First-principles data

Task: estimate the r2SCAN result for monoclinic NiHfScSi2 (C2/m, monoclinic).
Answer: energy above hull 0.0 meV/atom, cohesive energy 5.78 eV/atom, states at Fermi level 0.40 per eV per atom, unenhanced Sommerfeld coefficient 4.70 mJ/(mol K²), density 7.17 g/cm³ and formation energy with spin-orbit coupling -0.905 eV/atom

Q: What does PET-OMAD-S (machine-learned potential) give for TiPdSi (F-43m)?
A: The lowest optical phonon at the zone centre (negative if imaginary) is 259.8 cm⁻¹, the mean linear thermal expansion coefficient at 300 K is 7.287 10⁻⁶/K, the mean Grüneisen parameter at 300 K is 1.508, the heat capacity at constant pressure at 300 K is 67.53 J/(mol K) and the entropy at 298.15 K is 77.61 J/(mol K).

Task: estimate the PBEsol+DMFT result for rhombohedral Co9WVTi (R3m, rhombohedral).
Answer: electronic heat capacity coefficient γ 33.90 mJ/(mol K²)

Task: estimate the r2SCAN, quasi-harmonic to first order, at constant pressure, with the electrons' part, if any result for monoclinic lanthanum(III) tungstate (La2W3O12) (C2/c, monoclinic).
Answer: heat capacity at constant pressure at 300 K by r2SCAN 321 J/(mol K)